DFT results

We ran r2SCAN on tetragonal Ta3MnCo8 (P-4m2) and found that its total magnetic moment per atom is 1.2 μB/atom. When Ti2RuBeP2 (Pmc21) is calculated with r2SCAN+rVV10, the total magnetic moment per atom is 0.0 μB/atom. We ran PBE on tetragonal RuGa3 (P42/mnm) and found that its total magnetic moment per atom is 0.0 μB/atom. When tetragonal La2Cu2Ag (P4/mbm) is calculated with PBE, the total magnetic moment per atom is 0.0 μB/atom. When tetragonal Ti2SiAsTe2 (P-4m2) is calculated with rev-vdW-DF2, the total magnetic moment per atom is 0.0 μB/atom. When Rb3Mn2P2Cl (I4mm) is calculated with r2SCAN+rVV10, the total magnetic moment per atom is 0.0 μB/atom. We ran r2SCAN on cubic Sr2AgBi (Fm-3m) and found that its total magnetic moment per atom is 0.0 μB/atom. When orthorhombic NaMnCrS4 (Imma) is calculated with PBE, the total magnetic moment per atom is 0.9 μB/atom. We ran r2SCAN on hexagonal yttrium trifluoride (P63/m) and found that its total magnetic moment per atom is 0.0 μB/atom. We ran r2SCAN+rVV10 on NaAlS2 (R-3m) and found that its total magnetic moment per atom is 0.0 μB/atom. When tetragonal K3MgF5 (P4/mmm) is calculated with r2SCAN, the total magnetic moment per atom is 0.0 μB/atom. When orthorhombic Y6Ni2Pb (Immm) is calculated with r2SCAN (remark: the magnetic order is undecided), the total magnetic moment per atom is 0.1 μB/atom.